| compound | space group | functional | result |
|---|---|---|---|
| AlCo2Er2 | Immm | r2SCAN | resistivity times mean free path along worst axis 25.3 ×10⁻¹⁶ Ω m² |
| FePdPtAg | P4mm | r2SCAN | resistivity times mean free path along worst axis 11.6 ×10⁻¹⁶ Ω m²; spin polarisation of current 49 % |
| ordered Mg2.5Zn0.5In4 | I-4 | r2SCAN | resistivity times mean free path along worst axis 21.8 ×10⁻¹⁶ Ω m² |
| Y2Pt3AgGa4 | P-4m2 | r2SCAN | resistivity times mean free path along worst axis 37.9 ×10⁻¹⁶ Ω m² |
| Al3Hf5 | P63/mcm | r2SCAN | resistivity times mean free path along worst axis 24.1 ×10⁻¹⁶ Ω m²; spin polarisation of current -5 % |
| Al6GdY | P-6m2 | r2SCAN | resistivity times mean free path along worst axis 37.4 ×10⁻¹⁶ Ω m² |
| AuPd2Zn9 | P4/mmm | r2SCAN | resistivity times mean free path along worst axis 9.49 ×10⁻¹⁶ Ω m² |
| Co4GaGeMn2 | R-3m | r2SCAN | resistivity times mean free path along worst axis 14.4 ×10⁻¹⁶ Ω m²; spin polarisation of current 75 % |
| BiTaTe2 | P1 | r2SCAN+rVV10 | resistivity times mean free path along worst axis 273 ×10⁻¹⁶ Ω m² |
| Nb2Ni12P7 | P-6 | r2SCAN | resistivity times mean free path along worst axis 35.6 ×10⁻¹⁶ Ω m² |
| BiO6PoSr2 | P21/c | r2SCAN | resistivity times mean free path along worst axis 35.2 ×10⁻¹⁶ Ω m² |
| La2RuZn | P21/m | r2SCAN | resistivity times mean free path along worst axis 25.8 ×10⁻¹⁶ Ω m² |
| Mo13Ta2 | P-1 | r2SCAN | resistivity times mean free path along worst axis 10.1 ×10⁻¹⁶ Ω m² |
| Al4Au3PtY2 | P-4m2 | r2SCAN | resistivity times mean free path along worst axis 22.2 ×10⁻¹⁶ Ω m² |
| MoNiPt6 | P4/mmm | r2SCAN | resistivity times mean free path along worst axis 24.2 ×10⁻¹⁶ Ω m²; spin polarisation of current 14 % |
| AuErSn | P63mc | r2SCAN | resistivity times mean free path along worst axis 171 ×10⁻¹⁶ Ω m² |
| Al9Ir3La2 | Cmcm | r2SCAN | resistivity times mean free path along worst axis 45.5 ×10⁻¹⁶ Ω m² |
| Ba2InGa3Ge4 | P-4m2 | r2SCAN | resistivity times mean free path along worst axis 149 ×10⁻¹⁶ Ω m² |
| Y2Pd2Al | Immm | r2SCAN | resistivity times mean free path along worst axis 30.6 ×10⁻¹⁶ Ω m² |
| Ca3N2Sn2 | I4/mmm | r2SCAN | resistivity times mean free path along worst axis 66.1 ×10⁻¹⁶ Ω m² |
| Cr5O8 | C2/m | r2SCAN+U | resistivity times mean free path along worst axis 81.2 ×10⁻¹⁶ Ω m²; spin polarisation of current 100 % |
| B2Nb2Ti | P4/mbm | r2SCAN | resistivity times mean free path along worst axis 11.3 ×10⁻¹⁶ Ω m² |
| CrMo4Ta5 | P4/mmm | r2SCAN | resistivity times mean free path along worst axis 10.5 ×10⁻¹⁶ Ω m²; spin polarisation of current 3 % |
| Ca3Cu7Ga2 | R-3m | r2SCAN | resistivity times mean free path along worst axis 18.8 ×10⁻¹⁶ Ω m² |